Simulation summary

compound & space group & method & remark & enthalpy of mixing ΔH$_{mix}$ from the I$\bar{4}$2d end members ZnCN$_2$ and ZnCP$_2$ [meV per atom] \\
\hline
C$_4$N$_7$PZn$_4$ & P1 & BLYP & doubtful: it includes the strain energy of another functional's geometry & 23.32 \\